DFT results

Cd$_{8}$SeS$_{3}$Te$_{4}$ in No. 6, at 3 GPa by PET-MAD-S 1.6 (machine-learned potential) -> volume per atom 28.7 A^3/atom
LaH2I in P-3m1 by r2SCAN+rVV10 -> calculated E$_{g}$^dir 2.98 eV, calculated band gap with SOC 2.46 eV